{"formula": "Cs2TeF6", "sg": "#225", "xc": "r2SCAN", "ρ [g cm⁻³]": 4.19, "energy above the convex hull of competing phases [meV/atom]": 66, "cohesive energy [eV atom⁻¹]": 3.58}
{"formula": "WO3", "sg": "#161", "xc": "r2SCAN", "ρ [g cm⁻³]": 7.14, "energy above the convex hull of competing phases [meV/atom]": 10, "cohesive energy [eV atom⁻¹]": 6.43, "observed": "WO3 (P21/c): cohesive energy 2439.8 kJ/mol (atomisation enthalpy at 298 K); WO3 (monoclinic, P21/c): density 7.2 g/cm³"}